DFT results

According to r2SCAN, CaNiN (P42/mmc) has an energy given off on taking up solid Al of 1.70 eV per Al atom and a mass that the first step takes up as Al of 12.0 %.